| Formula | Space group | Functional | Unit cell volume (Z = 2) [Å³] | Volume per atom [Å³] |
|---|---|---|---|---|
| Si1 Te1 Zr1 | P4/nmm | rev-vdW-DF2 | 129.8 | 21.63 |